| Compound | Space group | Method | Result | experiment |
|---|---|---|---|---|
| CaH2 | Fm-3m | r2SCAN | average linear thermal expansion coefficient at 300 K 12.79 ×10⁻⁶ K⁻¹; overall Grueneisen parameter (T = 300 K) 1.111; molar heat capacity at constant pressure and 300 K 38.46 J/(mol K); third-law entropy at 298.15 K 35.22 J/(mol K) | CaH2 (Pnma): heat capacity = 41 J/(mol K) (298.15 K), standard entropy = 42 J/(mol K) (298.15 K) |
| Ti$_{10}$Ge$_3$As$_3$ | P$\bar{6}$2m | r2SCAN, harmonic | edge wavenumber ratio ν$_{high}$/ν$_{low}$ for the first gap in the r2SCAN lattice vibration spectrum (1 in the absence of a gap) 1; DFT-r2SCAN zero point energy 39.8 meV atom⁻¹; harmonic vibrational entropy at 298 K from r2SCAN 434 J/(mol K) | - |
| Zr4Ir7Ga6 | Im-3m | r2SCAN | energy above the ground-state hull 5 meV atom⁻¹; cohesive energy per atom 6.08 eV/atom; electronic density of states at the Fermi level N(E$_F$) 0.81 per eV per atom; unrenormalized Sommerfeld coefficient γ$_0$ 32.5 mJ/(mol K²); density ρ 12.92 g/cc; heat of formation with spin-orbit effects included -0.807 eV/atom | - |
| LaNiAl5 | P4/mmm | r2SCAN | energy above the ground-state hull 131 meV atom⁻¹; cohesive energy per atom 4.17 eV/atom; electronic density of states at the Fermi level N(E$_F$) 0.37 per eV per atom; unrenormalized Sommerfeld coefficient γ$_0$ 6.09 mJ/(mol K²); density ρ 4.26 g/cc | - |